First-principles data

Co4NiVS8 [R3m, rhombohedral], +3% biaxial strain parallel to (0001), zero out-of-plane strain / PBEsol / calculated band-gap energy 0.0 eV
CdNpTiO6 [P-31c, trigonal] / HSE06 / calculated band-gap energy 3.5 eV
NaMo3O4(PO4)3 [P-1, triclinic] / HSE06 / calculated band-gap energy 2.1 eV
FeB [I4_1/amd, tetragonal], under 10 GPa pressure / PBEsol / calculated band-gap energy 0.0 eV; vs expt.: FeB (Pnma) at ambient pressure: band gap 0 eV (a metal, no gap)
Ba3LaTc2O9 [P6_3/mmc, hexagonal] / r2SCAN / calculated band-gap energy 0.0 eV
BaMg5Ga3 [Cmcm] / r2SCAN / calculated band-gap energy 0.0 eV
C12H8Br2N2O2Ru [Pc, monoclinic] / HSE06 / calculated band-gap energy 3.1 eV
SnCd3STe3 [P3m1] / MS0 / calculated band-gap energy 0.0 eV
K2Na2SiO4 [C2/m, monoclinic] / DD-r2SCANH / calculated band-gap energy 3.1 eV
NbRhAl5 [P4/mmm, tetragonal] / HSEsol / calculated band-gap energy 0.0 eV
NaCu2SbS4 [I-42m, tetragonal] / PBEsol / calculated band-gap energy 0.3 eV
MoBiO4 [Pnc2], (010) surface, 5.4 Å film / PBEsol / calculated band-gap energy 0.0 eV
CaNbVO6 [P1, triclinic] / Hartree-Fock / calculated band-gap energy 12.5 eV
Na3ScSb2Te6 [C2/m, monoclinic] / HSE06 / calculated band-gap energy 1.6 eV
C17H10F5FeNO [P2_1, monoclinic] / HSE06 / calculated band-gap energy 3.2 eV
AlS [Imm2, orthorhombic] / HSE06 / calculated band-gap energy 2.2 eV